Simulation summary

Within r2SCAN, ScHf$_{2}$Zn$_{3}$ (space group P4/mmm) is found to have a CIELAB lightness L* of 79, a colour parameter a* of -1, a b* of 2 and a CIELAB chroma C* of 2.

Within r2SCAN, Hf$_{4}$Ga$_{3}$ (space group P6/mmm) is found to have a CIELAB lightness L* of 79, a colour parameter a* of -1, a b* of -1 and a CIELAB chroma C* of 2.

fluorite-type LuH2 (space group Fm-3m) was studied in r2SCAN, where its CIELAB lightness L* equals 44, its colour parameter a* equals -13, its b* equals -28 and its CIELAB chroma C* equals 30.

A-site-ordered perovskite LaCu$_{3}$Ru$_{4}$O$_{12}$ was studied in r2SCAN, where its CIELAB lightness L* equals 57 and its CIELAB chroma C* equals 6.

Hf$_{3}$TaRu$_{2}$ (space group P4/mmm) was studied in r2SCAN, where its CIELAB lightness L* equals 78, its colour parameter a* equals 0.00, its b* equals 7 and its CIELAB chroma C* equals 7.

Cu$_{15}$Zn$_{4}$Ge (space group P4/mmm) was studied in r2SCAN, where its CIELAB lightness L* equals 88, its colour parameter a* equals 2, its b* equals 17 and its CIELAB chroma C* equals 18.

Within r2SCAN, Cu$_{6}$Zn$_{8}$Al (space group R$\bar{3}$) is found to have a CIELAB lightness L* of 86, a colour parameter a* of -7, a b* of 15 and a CIELAB chroma C* of 16.

Ti$_{6}$ZnC$_{4}$ (space group Cmcm) was studied in r2SCAN, where its CIELAB lightness L* equals 73, its colour parameter a* equals 1, its b* equals -2 and its CIELAB chroma C* equals 2.

Mg4Ga (space group Imma) was studied in r2SCAN, where its CIELAB lightness L* equals 94, its colour parameter a* equals 0.00, its b* equals -1 and its CIELAB chroma C* equals 1.

Within r2SCAN, CaLaAuGe (space group F$\bar{4}$3m) is found to have a CIELAB lightness L* of 80, a colour parameter a* of -5, a b* of -4 and a CIELAB chroma C* of 6.

Ta$_{3}$Rh$_{5}$ (space group Cmmm) was studied in r2SCAN, where its CIELAB lightness L* equals 79, its colour parameter a* equals 1, its b* equals 0.00 and its CIELAB chroma C* equals 1.

SrEuAu2Sb2 (space group P-3m1) was studied in r²SCAN+rVV10, where its CIELAB lightness L* equals 77, its colour parameter a* equals -3, its b* equals 4 and its CIELAB chroma C* equals 5.

YMg$_{3}$Zn (space group P2$_{1}$/m) was studied in r2SCAN, where its CIELAB lightness L* equals 84, its colour parameter a* equals -2, its b* equals 2 and its CIELAB chroma C* equals 3.

Within r2SCAN, Ba$_{2}$Au$_{4}$Sn$_{3}$Ge (space group P$\bar{4}$m2) is found to have a CIELAB lightness L* of 78, a colour parameter a* of 2, a b* of 6 and a CIELAB chroma C* of 6.

Within r2SCAN, MoPt9Cu2 (space group P4/mmm) is found to have a CIELAB lightness L* of 87, a colour parameter a* of 2, a b* of 2 and a CIELAB chroma C* of 3.

Li$_{3}$Si$_{9}$B$_{36}$C (space group R3m) was studied in r2SCAN, where its CIELAB lightness L* equals 48, its colour parameter a* equals 2, its b* equals -8 and its CIELAB chroma C* equals 8.